{"compound": "Al3Rh7", "space_group": "C2/m", "method": "r2SCAN", "cell volume per atom [A^3/atom]": 13.6}
{"compound": "FeZn3Se4", "space_group": "Pmm2", "method": "HSE06", "computed direct band gap [eV]": 2.70}
{"compound": "Ba2PtAl2", "space_group": "R-3m", "method": "PBEsol", "wavenumber of the lowest-lying optical phonon at the Brillouin zone centre (negative if imaginary) [1/cm]": 40.75}
{"compound": "L12 Al3Y", "method": "r2SCAN", "modulus of elasticity in shear [GPa]": 71, "Young modulus [GPa]": 166}
{"compound": "ZnEuCsS3", "space_group": "Cmcm", "method": "r2SCAN+rVV10", "formation energy [eV/atom]": -1.58}
{"compound": "YSiF7", "space_group": "P21", "method": "r2SCAN", "average Bader charge of Y [e]": 2.47, "average Bader charge of Si [e]": 3.43, "average Bader charge of F [e]": -0.84}
{"compound": "InSc2LuN", "space_group": "P4/mmm", "method": "r2SCAN", "cell volume per atom [A^3/atom]": 18.5}
{"compound": "WIn6O12", "space_group": "R-3", "method": "HSE06", "computed band gap [eV]": 3.76}
{"compound": "Hg3PuO2F6", "space_group": "Cmmm", "method": "r2SCAN+rVV10", "electric field gradient Vzz at O [×10²¹ V/m²]": -17.6, "asymmetry parameter of the electric field gradient at O": 0.21, "abs(CQ) for O [MHz]": 10.9, "highest ν_NQR(O) [MHz]": 3.24}
{"compound": "Ti3C2N", "space_group": "Immm", "method": "r2SCAN", "r2SCAN London penetration depth λL in the clean limit, including any SOC correction [nm]": 43, "clean-limit coherence length (r2SCAN, with any SOC correction) [nm]": 1263, "λ⟨ω²⟩ (r2SCAN, with any SOC correction) [meV²]": 1124, "logarithmic moment ω_log of the Eliashberg spectral function at the r2SCAN level, after any spin-orbit correction [meV]": 45.8, "superconducting thermodynamic critical field Bc at T = 0 K [mT]": 5}
{"compound": "BaSbTeO6", "space_group": "P312", "method": "r2SCAN", "magnetic polarization J [T]": 0.052, "spin polarization P at the Fermi energy [%]": 56}
{"compound": "La6RuGa2", "space_group": "P-62m", "method": "r2SCAN", "ε″ (interband, 0.5 eV)": 73, "ε″ (interband, 0.75 eV)": 61, "ε″ (interband, 1 eV)": 45, "ε″ (interband, 1.25 eV)": 35, "ε″ (interband, 1.5 eV)": 28, "ε″ (interband, 2 eV)": 25}
{"compound": "(110) Heusler SnMnRh2 surface", "space_group": "Fm-3m", "method": "r2SCAN", "specific surface energy [J/m^2]": 1.56}
{"compound": "Al2Zn3O6", "space_group": "R3m", "method": "r2SCAN", "average electron effective mass [m0]": 0.33}
{"compound": "PtSrGeO6", "space_group": "P-31c", "method": "r2SCAN + spin-orbit coupling", "m_orb(Pt) for M ∥ c [Bohr magnetons]": 0.088, "m_orb(O) for M ∥ c [Bohr magnetons]": 0.013, "μ_orb of Pt (spins ∥ [1 −1 0]) [Bohr magnetons]": 0.141, "μ_orb of O (spins ∥ [1 −1 0]) [Bohr magnetons]": 0.015}
{"compound": "BaCu4O4", "space_group": "P4/nbm", "method": "r2SCAN+U", "N(EF) [per eV per atom]": 0.34}
{"compound": "Sc4Te4Se", "space_group": "C2/m", "method": "r2SCAN+rVV10", "N(EF) with SOC [per eV per atom]": 0.44}
{"compound": "PtGeO4", "space_group": "P2/m", "method": "r2SCAN", "cell volume per atom [A^3/atom]": 10.1}
{"compound": "beta-Sr2SiO4", "space_group": "P21/c", "method": "r2SCAN shifted to the HSE06 gap", "n∞": 1.73, "ε_inf": 2.98, "index of refraction at 589 nm": 1.74, "long-wavelength birefringence": 0.022, "birefringence at 589 nm": 0.023, "Abbe number": 61, "experiment": "refractive index 1.732 (monoclinic, at 589 nm, middle principal value)"}
{"compound": "Hg5O4Cl2", "space_group": "Ibam", "system": "(110) surface, ending in Cl over half a plane of Hg, 2 O, Hg and Hg3O2", "method": "r2SCAN", "perpendicular relaxation of the outermost chlorine atoms away from the slab's central plane [Å]": 0.22}
{"compound": "ordered Ga0.5Al0.5As0.5Sb0.5", "space_group": "P3m1", "method": "PBE0", "remark": "doubtful", "computed largest gap near EF [eV]": 1.174}
{"compound": "AuCuTeSe3", "space_group": "P21/m", "system": "n-type conduction", "method": "HSE06 + spin-orbit coupling", "S (900 K, doping 1e+18 cm⁻³) [uV/K]": -81, "S (900 K, doping 1e+19 cm⁻³) [uV/K]": -224, "S (900 K, doping 1e+20 cm⁻³) [uV/K]": -167}
{"compound": "InCu4Y5", "space_group": "P4/mmm", "method": "r2SCAN", "Y 4d electron count per atom (filled states)": 2.2, "Y 4d-band center vs. EF (occupied states) [eV]": -1.97, "Cu 3d electron count per atom (filled states)": 9.7, "Cu 3d-band center vs. EF (occupied states) [eV]": -3.15, "In 5s electron count per atom (filled states)": 1.1, "In 5s-band center vs. EF (occupied states) [eV]": -5.78}
{"compound": "low-temperature NiMg2H4", "method": "r2SCAN shifted to the HSE06 gap", "refractive index for 589 nm light polarised parallel to the b-axis": 2.71, "589 nm refractive index for polarization 38° off the c-axis": 2.71, "refractive index for 589 nm light polarised at an angle of 15° to the a-axis": 2.73}
{"compound": "KRa2BiO5", "space_group": "Immm", "method": "r2SCAN shifted to the HSE06 gap", "n∞": 1.99, "ε_inf": 3.95, "index of refraction at 589 nm": 2.07, "long-wavelength birefringence": 0.064, "birefringence at 589 nm": 0.083, "absorption threshold for vertical transitions at α = 1 μm⁻¹ [eV]": 3.07}
{"compound": "AlNi2Ge2", "space_group": "P3m1", "method": "r2SCAN+rVV10", "modulus of elasticity in shear [GPa]": 49, "Young modulus [GPa]": 132}
{"compound": "PtRh3Sr2Ge4", "space_group": "P-4m2", "method": "r2SCAN", "shortest Rh–Ge distance [Å]": 2.49, "shortest Pt–Ge distance [Å]": 2.53, "shortest Sr–Rh distance [Å]": 3.27}
{"compound": "Ir4TaMg3", "space_group": "P4/mmm", "method": "r2SCAN", "average Bader charge of Mg [e]": 1.62, "average Bader charge of Ta [e]": 1.67, "average Bader charge of Ir [e]": -1.63}
{"compound": "ordered Mg0.5Zn0.5Zr", "space_group": "Cm", "method": "r2SCAN", "cell volume per atom [A^3/atom]": 20.2}
{"compound": "MnZr2TaO8", "space_group": "C2/m", "method": "r2SCAN+U", "electron effective mass along b [m0]": 0.69, "electron mass 21° off the ab-plane normal [m0]": 3.0, "effective mass mn* for electrons 21° away from [10−1] [m0]": 24}
{"compound": "Al2CaS4", "space_group": "I422", "method": "r2SCAN", "cell volume per atom [A^3/atom]": 22.0}
{"compound": "dolomite CaMg(CO3)2", "space_group": "R-3", "method": "PBEsol", "unit-cell edge length a [Å]": 4.812, "unit cell dimension c [Å]": 15.891, "experiment": "a = 4.806, c = 16.006 Å (dolomite)"}